Calculated properties

RPBE gives CuYO3 [Pbcm] (compare: mixture) a volume in RPBE of 12.80 Å³ per atom and a formation energy in RPBE of -1.899 eV per atom.